crystal & theory & remark & high-frequency dielectric constant ε∞ & static permittivity εs \\
\hline
Hf–Zr–Lu–O glass (26.8 at.% Hf, 3.7 at.% Zr, 3.4 at.% Lu and 66.1 at.% O) & r2SCAN+rVV10 & a learned potential made the glass & 4.36 & 19.4 \\
Nb–La–Ti–Si–O glass (18.9 at.% Nb, 5.3 at.% La, 3.7 at.% Ti, 3.1 at.% Si and 68.9 at.% O) & r2SCAN+rVV10 & a learned potential made the glass & 4.36 & 21.7 \\